DFT results

orthorhombic BeCNdRu$_2$ (Cmcm) / r2SCAN meta-GGA / mass per unit volume 8.30 g/cm^3 / energy above the lowest-energy combination of other phases 0 meV/atom / D(E$_F$) 0.51 per eV per atom
trigonal Ag$_3$K$_2$O$_6$Pb$_2$ (P$\bar{3}$1m) / r2SCAN meta-GGA / mass per unit volume 6.90 g/cm^3 / energy above the lowest-energy combination of other phases 37 meV/atom / energy of cohesion 3.43 eV per atom / D(E$_F$) 0.12 per eV per atom
tetragonal AlIrRhTi (P4mm) / MACE-MPA-0 (machine-learned potential) (remark: doubtful: the cell is unstable against strain in DFT) / bulk modulus B$_0$ 217 GPa
KLaTe2 (R-3m) / r2SCAN+rVV10 / calculated minimum direct band gap 2.42 eV
cubic BiRhSe (P2$_1$3) / GGA-PBEsol / magnetization M 0.00 Bohr magnetons per atom
hexagonal BaBiPt (P$\bar{6}$m2), wavelength: 633, thickness: 10 / GGA-PBEsol / CIELAB yellow-blue coordinate b* 14 / C*$_{ab}$ 15 / total solar absorptance of a smooth, flat surface 53 % / luminous transmittance in daylight (10 nm film) 48 % / spectral bandwidth of optical hyperbolicity 0.00 eV / reflectance difference between polarizations at 633 nm 31 points
orthorhombic Cu$_2$In$_3$Sn (Fmm2) / r2SCAN meta-GGA / magnetization M 0.00 Bohr magnetons per atom
Fe2CoIr (P4/mmm) / r2SCAN+rVV10 / mass per unit volume 12.18 g/cm^3 / energy above the lowest-energy combination of other phases 25 meV/atom / energy of cohesion 5.79 eV per atom / D(E$_F$) 0.36 per eV per atom
zinc-blende InP (F$\bar{4}$3m) / HSE06@PBE / calculated bandgap energy 1.32 eV [measured: band gap = 1.41 eV (direct)]
NbRu2Ta (Fm-3m) / DFT-LDA / mean atomic volume 15.1 Å³ per atom
triclinic BaFe$_2$NaO$_6$ (P1) / r2SCAN meta-GGA / mass per unit volume 5.17 g/cm^3 / energy of cohesion 4.70 eV per atom / D(E$_F$) 0.101 per eV per atom
tetragonal B$_2$LaMn$_2$ (I4/mmm), double counting: fixed, kelvin: 600 / PBEsol+DMFT at 600 K with a fixed double counting, paramagnetic / E$_g$ (DMFT, paramagnetic) 0.0 eV / effective mass enhancement from dynamical mean-field theory 2.4 / γ$_{DMFT}$ per f.u. 36.9 mJ/(mol K²) / largest long-lived local moment along one axis in paramagnetic DMFT 1.2 Bohr magnetons / largest single-axis instantaneous local moment from dynamical mean-field theory 2.29 Bohr magnetons
orthorhombic B$_2$MgNi$_2$O$_6$ (Pnn2) / r2SCAN+U / mass per unit volume 4.26 g/cm^3 / energy above the lowest-energy combination of other phases -1 meV/atom
orthorhombic AuBrLa$_2$N$_2$ (Cmmm) / r2SCAN meta-GGA / mass per unit volume 7.56 g/cm^3 / energy of cohesion 4.89 eV per atom / D(E$_F$) 0.02 per eV per atom
orthorhombic CuScSi (Pnma) / r2SCAN+rVV10 / E$_{form}$ -0.70 eV per atom
tetragonal In$_5$IrYb (P4/mmm) / r2SCAN meta-GGA / mass per unit volume 9.75 g/cm^3 / energy above the lowest-energy combination of other phases -29 meV/atom / energy of cohesion 3.48 eV per atom / D(E$_F$) 0.37 per eV per atom
rhombohedral CoGdH$_6$Os (R3m) / r2SCAN meta-GGA / calculated bandgap energy 1.22 eV
orthorhombic CdCoCuGd$_6$ (Immm) / r2SCAN meta-GGA / mean atomic volume 26.8 Å³ per atom
ZnTe (F-43m), +1% biaxial strain in the (001) plane / LAK / calculated min. direct gap 1.674 eV [measured: unstrained ZnTe (F-43m): band gap = 2.26 eV (298 K)]
CsCl-type CaTl (Pm$\bar{3}$m) / GGA-PBE / mass per unit volume 6.84 g/cm^3 / energy of cohesion 2.40 eV per atom / D(E$_F$) 0.51 per eV per atom
beryllium-doped AlSb containing 40 mol% AlAs, with a dopant concentration of 10^19.9 cm⁻³, grown at 900 °C and anion share 0.7 / VASP (PBEsol with hybrid band edges) / log10 p (cm^-3) 19.59 / chemical-potential supersaturation 0.189 eV
tetragonal Ga$_2$Ni$_4$Y (P4$_2$/mnm) / r2SCAN meta-GGA / mass per unit volume 7.87 g/cm^3 / energy above the lowest-energy combination of other phases 63 meV/atom / energy of cohesion 4.50 eV per atom / D(E$_F$) 0.52 per eV per atom
trigonal K$_2$LaO$_2$ (P$\bar{3}$m1) / GGA-PBE / mass per unit volume 3.23 g/cm^3 / energy above the lowest-energy combination of other phases 72 meV/atom / energy of cohesion 4.48 eV per atom / D(E$_F$) 0.13 per eV per atom
RhIn3 (Pm-3m) / GGA-PBE / mean atomic volume 20.9 Å³ per atom
monoclinic BeF$_4$Sr (P2$_1$/c) / DD-r2SCANH with spin-orbit coupling / calculated bandgap energy 13.72 eV
LaBi2TaO7 (Imma) / r2SCAN, averaged at 300 K / average effective mass of holes 2.54 m_0
cubic AuBiHg$_2$ (F$\bar{4}$3m) / GGA-PBE / DOS within ~0.2 eV of E$_F$ 0.547 states/eV per atom / average Fermi velocity 7.704 10⁵ m/s
monoclinic Ac$_2$LaO$_6$Y (P2$_1$/c) / r2SCAN meta-GGA / mean atomic volume 17.1 Å³ per atom
monoclinic Ag$_2$C$_2$KNaO$_6$ (Cm) / an optimally tuned hybrid with spin-orbit coupling / calculated bandgap energy 4.30 eV
triclinic AlCdCsTe$_3$ (P1) / r2SCAN meta-GGA / mass per unit volume 4.74 g/cm^3
monoclinic CoF$_6$K$_3$ (P2$_1$/c) / r2SCAN+U / calculated bandgap energy 2.64 eV
sulvanite-type Cu$_3$S$_4$Ta (P$\bar{4}$3m) / GGA-PBEsol / ε(0) 6.7